DFT results

YAgS$_{2}$ in No. 109; r2SCAN, of the electrons alone, at long wavelengths; refractive index 2.616; birefringence 0.128